DFT results

## ordered Ta0.75Nb0.25Ru (I4/mmm), uniaxially strained by +0.8% along [110]
DFT (r2SCAN) results
mean transverse strain: -0.220 %

## Ca3 Ga2 Ge2 (C2/m)
DFT (r2SCAN) results
elastic constant (C44): 37.4 GPa
elastic constant (C55): 38.7 GPa
elastic constant (C66): 32.3 GPa
elastic constant (C15): 5.1 GPa
elastic constant (C25): -1.4 GPa
elastic constant (C35): 24.8 GPa

## Cs3PuO4(OH)2·3H2O (C2/c)
DFT (r2SCAN) results
nearest neighbours (O–H): 0.97 Å
nearest neighbours (Pu–O): 1.86 Å
nearest neighbours (Cs–O): 3.07 Å

## Cl4 K1 Rb1 Ru1 Se2 (I-4m2)
DFT (r2SCAN) results
energy of formation: -1.05 eV per atom

## Cu1 Ga2 Ti1 (P4/mmm)
DFT (r2SCAN) results
electrons per atom (filled shells, Ti 3d): 3.1
band centre from the Fermi level (filled shells, Ti 3d): -1.75 eV
electrons per atom (filled shells, Cu 3d): 9.7
band centre from the Fermi level (filled shells, Cu 3d): -3.25 eV
electrons per atom (filled shells, Ga 4s): 1.1
band centre from the Fermi level (filled shells, Ga 4s): -6.87 eV

## cubic SnTe
optB86b-vdW results
energy of formation: -0.30 eV per atom
expt.: formation enthalpy = -61.3 kJ/mol, or -0.318 eV/atom (298 K)

## RbAuS3 (C2/c), (010) surface
the study of adsorption in HSE06+D4 (starting from r²SCAN+rVV10's structures) results
adsorption energy of CO by HSE06+D4: -0.17 eV

## Al1 Ca1 Mg1 Zn1 (F-43m)
hybrid DFT (HSE06) results
calculated band gap: 0.00 eV

## Ge8SSe6Te (P1), neutral Se vacancy (site 2 of 6), 32-atom cell, from the pure elements
DFT-PBEsol results
remark: doubtful
defect formation energy: 2.54 eV

## phi-Mn3Al10
DFT (r2SCAN) results
mean linear thermal expansion (100 K): 6.6 ppm/K
mean linear thermal expansion (200 K): 12.0 ppm/K
mean linear thermal expansion (300 K): 13.7 ppm/K
mean linear thermal expansion (400 K): 14.5 ppm/K
mean linear thermal expansion (500 K): 14.8 ppm/K
mean linear thermal expansion (700 K): 15.2 ppm/K

## Cu1 La1 S3 Sn1 (Pnma)
r²SCAN shifted to the HSE06 gap results
calculated onset above band gap: 0.04 eV
onset of direct absorption at 10 per μm: 2.60 eV
direct absorption at 589 nm: 2.2 per μm
efficiency of an ideal solar cell 0.5 μm thick by direct absorption: 25.5 %

## Al1 P1 Se4 (C2/c)
r²SCAN+rVV10 results
bulk modulus: 14 GPa

## CaGa2As2 (P63/mmc)
HSE06+SOC results
undoped Seebeck coefficient (600 K): 76 μV/K
undoped Seebeck coefficient (900 K): 28 μV/K

## Ag4 Pd4 Pt1 (I4/mmm), uniaxially strained by -1% along [001]
EAM (force field) results
remark: without LO-TO splitting
top optical phonon: 178 cm⁻¹

## SrZr(BO3)2 (P-31c)
DFT (r2SCAN) results
volume: 12.3 Å³ per atom

## Al3 Fe1 Ir4 (P4/mmm)
MACE-MPA-0 (machine-learned potential) results
remark: without LO-TO splitting
top optical phonon: 366 cm⁻¹